| compound | symmetry | method | result |
|---|---|---|---|
| tetragonal yttrium bismuth phosphide (Y5Bi4P) | I4/m | r2SCAN+rVV10 | electrons per atom (filled shells, Y 4d) 1.9; electrons per atom (filled shells, Bi 6s) 1.6; band centre from the Fermi level (filled shells, Bi 6s) -10.80 eV; electrons per atom (filled shells, Bi 6p) 3.9; band centre from the Fermi level (filled shells, Bi 6p) -2.25 eV; electrons per atom (filled shells, P 3p) 4.1 |
| orthorhombic thorium germanide (ThGe2) | Cmcm | DFT (r2SCAN) | electrons per atom (filled shells, Th 6d) 2.8; band centre from the Fermi level (filled shells, Th 6d) -2.66 eV; electrons per atom (filled shells, Th 5f) 0.5; band centre from the Fermi level (filled shells, Th 5f) -1.71 eV; electrons per atom (filled shells, Ge 4s) 1.4; band centre from the Fermi level (filled shells, Ge 4s) -8.21 eV |
| FrSc5Te8 | C2/m | r2SCAN+rVV10 | electrons per atom (filled shells, Sc 3d) 1.7; band centre from the valence band top (filled shells, Sc 3d) -2.34 eV; electrons per atom (filled shells, Te 5s) 1.8; band centre from the valence band top (filled shells, Te 5s) -10.83 eV; electrons per atom (filled shells, Te 5p) 4.7; band centre from the valence band top (filled shells, Te 5p) -2.39 eV |
| cubic intermetallic ScCoRuAl | F-43m | DFT (r2SCAN) | electrons per atom (filled shells, Al 3p) 2.3; band centre from the Fermi level (filled shells, Al 3p) -2.94 eV |
| tetragonal intermetallic BaHgIn3 | I4mm | DFT (r2SCAN) | electrons per atom (filled shells, In 5p) 2.4; band centre from the Fermi level (filled shells, In 5p) -2.76 eV |
| tetragonal CeCmV2O8 | I-4m2 | r2SCAN+U | electrons per atom (filled shells, Cm 5f) 7.1; band centre from the valence band top (filled shells, Cm 5f) -2.84 eV; electrons per atom (filled shells, V 3d) 2.9; band centre from the valence band top (filled shells, V 3d) -5.86 eV; electrons per atom (filled shells, O 2p) 4.8; band centre from the valence band top (filled shells, O 2p) -4.86 eV |
| monoclinic rubidium copper iridium chloride (RbCuIrCl6) | C2 | r2SCAN+rVV10 | electrons per atom (filled shells, Rb 4p) 6.0; band centre from the valence band top (filled shells, Rb 4p) -10.09 eV; electrons per atom (filled shells, Cu 3d) 9.4; band centre from the valence band top (filled shells, Cu 3d) -2.38 eV; electrons per atom (filled shells, Ir 5d) 7.4; band centre from the valence band top (filled shells, Ir 5d) -2.40 eV |
| triclinic C36H24N6O8S4Zn2 | P-1 | r2SCAN+rVV10 | electrons per atom (filled shells, N 2p) 3.6; band centre from the valence band top (filled shells, N 2p) -4.08 eV; electrons per atom (filled shells, H 1s) 0.7; band centre from the valence band top (filled shells, H 1s) -5.98 eV; electrons per atom (filled shells, Zn 3d) 10; band centre from the valence band top (filled shells, Zn 3d) -4.47 eV |
| orthorhombic intermetallic Ba2Zn3Sn | Fmmm | DFT (r2SCAN) | electrons per atom (filled shells, Ba 5p) 6.0; band centre from the Fermi level (filled shells, Ba 5p) -13.91 eV; electrons per atom (filled shells, Zn 3d) 10; band centre from the Fermi level (filled shells, Zn 3d) -7.36 eV; electrons per atom (filled shells, Sn 5s) 1.8; band centre from the Fermi level (filled shells, Sn 5s) -6.99 eV |
| triclinic indium tin sulfide (In6Sn8S19) | P1 | DFT (r2SCAN) | electrons per atom (filled shells, S 3p) 4.6; band centre from the valence band top (filled shells, S 3p) -3.01 eV |
| tetragonal lead uranium fluoride (Pb2UF8) | I4/mmm | r2SCAN+U | electrons per atom (filled shells, U 5f) 2.6; band centre from the valence band top (filled shells, U 5f) -1.11 eV; electrons per atom (filled shells, F 2p) 5.5; band centre from the valence band top (filled shells, F 2p) -4.57 eV |
| tetragonal PdCrTeO6 | P42nm | DFT (r2SCAN) | electrons per atom (filled shells, Pd 4d) 8.1; band centre from the Fermi level (filled shells, Pd 4d) -3.91 eV; electrons per atom (filled shells, Cr 3d) 4.0; band centre from the Fermi level (filled shells, Cr 3d) -2.81 eV; electrons per atom (filled shells, Te 5s) 0.8; band centre from the Fermi level (filled shells, Te 5s) -11.43 eV |
| monoclinic Dy2CuB8O16 | P21/c | r2SCAN+U | electrons per atom (filled shells, O 2p) 4.9; band centre from the valence band top (filled shells, O 2p) -3.52 eV |
| monoclinic barium palladium oxide (Ba6Pd2O) | P21/c | DFT (r2SCAN) | electrons per atom (filled shells, Ba 5p) 6.0; band centre from the Fermi level (filled shells, Ba 5p) -14.34 eV; electrons per atom (filled shells, Pd 4d) 9.7; band centre from the Fermi level (filled shells, Pd 4d) -2.73 eV; electrons per atom (filled shells, O 2p) 5.3; band centre from the Fermi level (filled shells, O 2p) -3.89 eV |
| monoclinic Ba6Te3SeS2 | C2/m | r2SCAN+rVV10 | electrons per atom (filled shells, Ba 5p) 6.0; band centre from the valence band top (filled shells, Ba 5p) -12.39 eV; electrons per atom (filled shells, Te 5s) 1.8; band centre from the valence band top (filled shells, Te 5s) -9.16 eV; electrons per atom (filled shells, Te 5p) 5.4; band centre from the valence band top (filled shells, Te 5p) -0.85 eV |
| cubic bismuth platinum oxide (Bi3Pt3O11) | Pn-3 | DFT (r2SCAN) | electrons per atom (filled shells, O 2p) 4.9; band centre from the Fermi level (filled shells, O 2p) -4.13 eV |